Calculated properties

r2SCAN+D4+SOC gives AsCa3N (P63/mmc) a unit cell volume (Z = 2) of 217.7 Å³.
r2SCAN+rVV10 gives O4PdU (I4/mmm) a unit cell volume of 157.6 Å³ and a number of atoms in the cell of 12.
r2SCAN+SOC predicts that CsPSSe2 (Immm) has a unit cell volume of 681.0 Å³ and a number of formula units Z of 4.
PBEsol gives Ti2NbMo5 (P4/mmm) a unit cell volume of 247.3 Å³ and a number of atoms in the cell of 16.
HSE06 gives GeHf3SiTa (Aem2) a volume of the unit cell (24 atoms) of 436.4 Å³.
PBEsol gives Al3CuMn2 (P4/mmm) a unit cell volume (6 atoms) of 76.36 Å³.
r2SCAN+rVV10 predicts that Ga4KRh6Te2 (P4/mmm) has a unit cell volume (Z = 1) of 233.5 Å³.
PBEsol gives MnPd2 (Pnma) a unit cell volume of 170.6 Å³ and a number of atoms in the cell of 12.